Simulation summary

With r²SCAN+rVV10, we obtain for KAuPuSe$_3$ in Cmcm a zz component of the K electric-field-gradient tensor in its principal axis system of -0.39 ×10²¹ V/m², an asymmetry parameter of the electric field gradient at K of 0.09, an absolute value of the nuclear quadrupole coupling constant of potassium of 0.564 MHz and a highest nuclear quadrupole resonance frequency of potassium of 0.283 MHz. With DFT-HSE06, we obtain for MnAu$_3$Al in P2$_1$/m an average volume per atom of 16.7 Å^3/atom. With r²SCAN+rVV10 with HSE06 band edges, we obtain for a Te$_{\mathrm{i}}$ center in Sc$_2$GeTe$_4$ in C2/m (at the chemical potential limit most favorable to the defect) (remark: further charges may be stable) a defect formation energy with E$_F$ halfway between the VBM and CBM of 1.85 eV. With r²SCAN + spin-orbit coupling, we obtain for p-type transport in AgScCr$_2$O$_8$·2H$_2$O in P$\bar{1}$ (remark: The undoped crystal's own electrons and holes change the coefficient by 10 μV/K or more up to 10¹⁸ per cm³ at 900 K, and the second set's often at heavier doping and lower temperature too. Those values hang on the gap, and on giving electrons and holes the same relaxation time. r2SCAN usually makes a gap too narrow. HSE06 gives these bands a gap of 2.81 eV; The holes are so heavy that they may hop rather than move in bands, which the calculation assumes) a Seebeck coefficient S at T = 900 K and doping concentration 1e+18 cm⁻³ of 720 μV K⁻¹, a Seebeck coefficient S at T = 900 K and doping concentration 1e+19 cm⁻³ of 576 μV K⁻¹, a Seebeck coefficient S at T = 900 K and doping concentration 1e+20 cm⁻³ of 377 μV K⁻¹ and a Seebeck coefficient S at T = 900 K and doping concentration 1e+21 cm⁻³ of 172 μV K⁻¹. With DFT-r2SCAN, we obtain for Ba2NdNbO6 in C2/m an E$_{form}$ of -3.29 eV/atom. With DFT-r2SCAN, we obtain for Sr2Pt4Al3Sn in P-4m2 an occupation n_5p per Sn atom of 2.9 and an occupied Sn 5p band centre relative to E$_F$ of -3.47 eV. With r²SCAN+rVV10, we obtain for Fm-3m VN(100) on I4/mcm Ta2B(001) a separation work of 4.17 J/m2, a minimum atom–atom distance between film and substrate of 2.10 Å and a ΔΦ (VN relative to Ta$_2$B) of -1.23 eV. With DFT-r2SCAN, we obtain for Y6C2SeS3 in C2/m an average Bader charge of Y of 1.81 e, an average Bader charge of C of -2.36 e, an average Bader charge of Se of -1.49 e and an average Bader charge of S of -1.55 e. With DFT-r2SCAN, we obtain for RhGe4 in P3121 a superconducting gap Δ of 0.34 meV, a relative spread of the superconducting gap of 32 %, a London length λ$_L$ of 110 nm, a superconducting coherence length of 130 nm, a phonon-enhanced Sommerfeld coefficient of 5.8 mJ/(K² mol of formula units) and a N(E$_F$) for both spins of 0.31 per eV per atom. With DFT-r2SCAN, we obtain for Zn$_7$P$_{10}$ in Fdd2 a Zn a-axis RMS displacement at 298 K of 0.108 Å, a root-mean-square displacement of zinc atoms along b at 298 K of 0.115 Å, an rms thermal displacement of Zn atoms parallel to c at 298 K of 0.119 Å, a P a-axis RMS displacement at 298 K of 0.084 Å, a root-mean-square displacement of phosphorus atoms along b at 298 K of 0.081 Å and an rms thermal displacement of P atoms parallel to c at 298 K of 0.086 Å. Calculations on Rb$_6$CdF$_8$ in Fm$\bar{3}$m with DFT-r2SCAN yield an average electron effective mass of 0.57 m_0. Calculations on Zr$_4$Al$_{11}$Ge in Pmmm with DFT-r2SCAN (remark: metallic, and in good metals electrons carry most of the heat) yield an electronic thermal conductivity κ$_e$ at 300 K estimated using the Wiedemann-Franz law of 40 W/m·K, a Pugh's ratio B/G of 1.31, a longitudinal acoustic velocity of 7.08 km/s, a v$_t$ of 4.35 km/s, an average sound velocity of 4.80 km/s, a Θ$_D$ of 554 K and a theoretical minimum κ$_L$ of 1.3 W/m·K.